First-principles data

Calculations on In4AlP5 [No. 82] with PW91 yield a unit-cell volume of 511.2 Å³ and a number of formula units Z of 2.